First-principles data

At the DFT-r2SCAN level, CeSrI₄ (#15) (remark: other calculations of this phase find no net moment) shows a magnetic moment of 1.85 μB per formula unit.

At the DFT-r2SCAN level, Na3LiPu3S8 (R-3m) shows a net magnetic moment of 0.00 μB per formula unit.

According to DFT-r2SCAN, Ni₅Pd₂Fe₂ (#12) has a total spin moment of 10.39 μB per formula unit.

According to r2SCAN+rVV10, Ga₂Fe₂Ge (#164) (remark: not the ground state) has a total magnetic moment of 4.26 μB per formula unit.